Calculated properties

- CaCu4In8 (I4/mmm, no. 139): r²SCAN energy above the convex hull 98 meV per atom, cohesive energy Ec 2.93 eV per atom, electronic density of states at the Fermi level N(EF) 0.31 per eV per atom, unrenormalized Sommerfeld coefficient γ0 9.5 mJ/(mol K²), ρ_calc 7.72 g/cm^3
- CrWB2 (I41md): PBEsol+DMFT electronic specific heat coefficient 5.488 mJ/(mol K²)
- CsDyCdTe3 (Cmcm, no. 63): r2SCAN+rVV10, quasi-harmonic to first order, at constant pressure, with the electrons' part, if any r2SCAN isobaric heat capacity at 300 K 150.0 J/(mol K)
- Ir7Ni (Fm-3m): PBEsol+DMFT electronic specific heat coefficient 38.320 mJ/(mol K²)
- C14H10HgN6S2 (C2/c, no. 15): r2SCAN+rVV10 50 K vibrational entropy 82 J/(mol K), 100 K vibrational entropy 182 J/(mol K), 200 K vibrational entropy 337 J/(mol K), 298 K vibrational entropy 462 J/(mol K), 600 K vibrational entropy 779 J/(mol K), 1000 K vibrational entropy 1092 J/(mol K)
- Sc2NiAl3 (R-3m, no. 166): PBEsol+DMFT electronic specific heat coefficient 10.836 mJ/(mol K²)
- HfNbAl4 (F-43m): r²SCAN energy above the convex hull 54 meV per atom, cohesive energy Ec 4.96 eV per atom, electronic density of states at the Fermi level N(EF) 0.33 per eV per atom, unrenormalized Sommerfeld coefficient γ0 4.62 mJ/(mol K²), ρ_calc 6.40 g/cm^3, spin-orbit-corrected formation energy per atom -0.436 eV per atom
- Ba3Sr2Si2N6 (C2/c): r²SCAN 50 K vibrational entropy 38 J/(mol K), 100 K vibrational entropy 108 J/(mol K), 200 K vibrational entropy 228 J/(mol K), 298 K vibrational entropy 321 J/(mol K), 600 K vibrational entropy 516 J/(mol K), 1000 K vibrational entropy 675 J/(mol K)
- NiPd6Pt (P4/mmm, no. 123): r²SCAN energy above the convex hull 37 meV per atom, cohesive energy Ec 4.37 eV per atom, electronic density of states at the Fermi level N(EF) 1.21 per eV per atom, unrenormalized Sommerfeld coefficient γ0 22.80 mJ/(mol K²), ρ_calc 12.74 g/cm^3, spin-orbit-corrected formation energy per atom 0.000 eV per atom
- WNi2 (Immm, no. 71): PBEsol+DMFT electronic specific heat coefficient 4.872 mJ/(mol K²)
- Ti3Co (Cmcm, no. 63): r²SCAN energy above the convex hull 66 meV per atom, cohesive energy Ec 4.83 eV per atom, electronic density of states at the Fermi level N(EF) 0.86 per eV per atom, unrenormalized Sommerfeld coefficient γ0 8.16 mJ/(mol K²), ρ_calc 5.48 g/cm^3
- RuIrO4 (I41md, no. 109): r²SCAN Cv(50 K) 8.4 J/(mol K), Cv(100 K) 32.4 J/(mol K), Cv(200 K) 75.6 J/(mol K), Cv(298 K) 103.2 J/(mol K), Cv(600 K) 135.0 J/(mol K), Cv(1000 K) 144.0 J/(mol K)
- Cr5Ir (P4/mmm), -1.5% biaxial strain in the (001) plane: PBEsol+DMFT electronic specific heat coefficient 18.378 mJ/(mol K²)
- TiTaFeCo (F-43m, no. 216), ε_biax = -3% in the (001) plane: PBEsol+DMFT electronic specific heat coefficient 19.276 mJ/(mol K²)
- hexagonal MgB2: DFT-LDA linear CTE α_avg (300 K) 7.828 ppm/°C, mode-averaged Grüneisen parameter at T = 300 K 1.271, molar heat capacity at constant pressure and 300 K 48.45 J/(mol K), entropy (298.15 K) 32.85 J/(mol K) [measured: linear thermal expansion coefficient = 8.3 10⁻⁶/K (298 K, approximate value), heat capacity = 11.43 cal/(mol K) (293 K), standard entropy = 8.6 cal/(mol K) (298 K)]
- Ba5InSi2 (I4/mcm, no. 140): r²SCAN energy above the convex hull 4 meV per atom, cohesive energy Ec 3.22 eV per atom, electronic density of states at the Fermi level N(EF) 0.48 per eV per atom, unrenormalized Sommerfeld coefficient γ0 8.96 mJ/(mol K²), ρ_calc 4.37 g/cm^3